First-principles data

## Ti2GaGe3 (Amm2)
r2SCAN results
convex hull distance ΔE_hull: 4 meV/atom
atomisation energy per atom: 4.43 eV per atom
DOS at the Fermi level: 0.31 per eV per atom
bare electronic specific heat coefficient γ: 4.32 mJ/(mol K²)
mass per unit volume: 6.69 g/cm3

## tetragonal Pt2Si
r2SCAN results
mass-specific heat capacity at room temperature: 0.168 J/(g K)
electronic contribution to the heat capacity: 0.6 J/(mol K)

## CdFe2SiP (I4mm)
PBEsol+DMFT results
Sommerfeld coefficient γ: 18.670 mJ/(mol K²)

## BaMnSe3 (P63/mmc)
r2SCAN+rVV10 results
convex hull distance ΔE_hull: 29 meV/atom
atomisation energy per atom: 4.11 eV per atom
DOS at the Fermi level: 0.08 per eV per atom
bare electronic specific heat coefficient γ: 0.90 mJ/(mol K²)
mass per unit volume: 5.70 g/cm3